r²SCAN predicts that Nd2NiPdO5 in P2/m, monoclinic (temperature: 300) has a largest principal value of the r2SCAN BTE lattice thermal conductivity tensor at 300 K of 8.86 W/m·K, an isotopically pure average lattice thermal conductivity at 300 K (r2SCAN, BTE) of 7.72 W/m·K, a four-phonon scattering fraction for heat-carrying modes at 300 K from the Boltzmann transport equation with r2SCAN of 4.8 %, a phonon MFP at 50% of cumulative κL at 300 K from the Boltzmann transport equation with r2SCAN of 68.7 nm, an aa component of the lattice thermal conductivity tensor at 300 K (BTE with r2SCAN force constants) of 6.99 W/m·K and a lattice contribution to the thermal conductivity along b at 300 K (Boltzmann transport, r2SCAN meta-GGA) of 8.86 W/m·K.
r²SCAN gives V3MoO6 in R32, rhombohedral (temperature: 300) (remark: without scattering by electrons or spins) a largest principal value of the r2SCAN BTE lattice thermal conductivity tensor at 300 K of 16.26 W/m·K, an isotopically pure average lattice thermal conductivity at 300 K (r2SCAN, BTE) of 11.56 W/m·K, an aa component of the lattice thermal conductivity tensor at 300 K (BTE with r2SCAN force constants) of 9.06 W/m·K, a lattice contribution to the thermal conductivity along b at 300 K (Boltzmann transport, r2SCAN meta-GGA) of 9.06 W/m·K and a c-axis lattice thermal conductivity at 300 K from the Boltzmann transport equation with r2SCAN of 16.26 W/m·K.